DFT results

DFT-LDA run on double perovskite Ba2MgMoO6, Cl_O, 1 out of 24 (remark: doubtful: it includes the strain energy of another functional's geometry) finished: substitution energy = 3.35 eV
DFT (r2SCAN) run on Zr2Cr3Fe [C2/m] finished: net magnetic moment = 0.04 μB/atom
r2SCAN+rVV10 run on tetragonal Mo2B (001) grown on SiO2 (001) [I-42d] finished: shortest distance across = 2.06 Å, interface dipole = -1.80 eV
DFT (r2SCAN) run on AgMo6Se4S4 [P1] finished: field gradient Vzz (Ag) = 6.34 ×10²¹ V/m², field gradient's asymmetry (Ag) = 0.69
Meep, on r2SCAN+rVV10 run on AuTl2Bi [Cmcm] finished: wire-grid extinction ratio at 248 nm = 18.7 dB, wire-grid transmittance at 248 nm = 47 %
r2SCAN+rVV10 run on C14H7N4O12Rb [P-1] finished: shear modulus = 5.5 GPa, Young's modulus = 14.5 GPa, Poisson ratio = 0.33, density = 2.00 g/cm³, hydrostatic bulk modulus = 13.7 GPa, universal anisotropy index = 1.2
DD-RSH-CAM run on SrGa2As2 [P2/m], Se_As, Wyckoff 2n, x = 0.26, y = 0.5, z = 0.53 finished: transition level above valence band (+1/0) = 0.88 eV, transition level below conduction band (+1/0) = 0.00 eV
DFT (r2SCAN) run on SrMg2Au2 [P4/mmm] finished: absorption of a small sphere in water (400 to 700 nm) = 32 μm²/μm³, absorption of a small sphere in water (700 to 1350 nm) = 2.5 μm²/μm³